Formula & Symmetry & Theory & Result \\
\hline
Ga2Al2As3Bi & Fmm2, orthorhombic & LDA & unit-cell volume (Z = 4) 774.7 Å³ \\
SrZn4O5 & C2/m, monoclinic & MACE-MPA-0 (machine-learned potential) & unit cell volume (Z = 2) 238.0 Å³ \\